DFT results

Compound, Space group, Method, Remark, Result
MgZnSiO4, No. 74, PET-OMat-S+D3(BJ) (machine-learned potential), -, conventional cell volume 272.7 Å³; number of formula units Z 4; volume per atom 9.738 Å³
GaAs, No. 63, PET-MAD-S 1.6 (machine-learned potential), doubtful, unit cell volume 466.0 Å³; number of formula units Z 12
In2Al3N3P2, No. 160, MS0, -, volume of the unit cell (hexagonal axes) 481.4 Å³; number of atoms in the cell 30
Ca2CdZn3, No. 166, DFT-r2SCAN, -, conventional cell volume (hexagonal axes) 378.0 Å³; number of formula units Z 3
V3Se4, No. 2, PET-OMat-S (machine-learned potential), -, unit cell volume (Z = 1) 126.3 Å³
MgBi2HfO6, No. 146, r²SCAN-L, -, volume of the unit cell (hexagonal axes) 403.3 Å³; number of atoms in the cell 30
Pd4Ga3Sn, No. 4, DFT-r2SCAN, -, volume of the conventional unit cell 252.2 Å³; number of atoms in the cell 16
Sr3Al2O6, No. 139, DFT-r2SCAN, -, conventional cell volume 284.4 Å³; number of atoms in the cell 22